Calculated properties

Crystal  Symmetry  System  Theory  F vacancy migration barrier from a machine-learned potential [eV]
CsIO2F4  P-1  ion: F, by: vacancy, directions: 1  a learned potential (on structures that it relaxed and DFT didn't)  0.51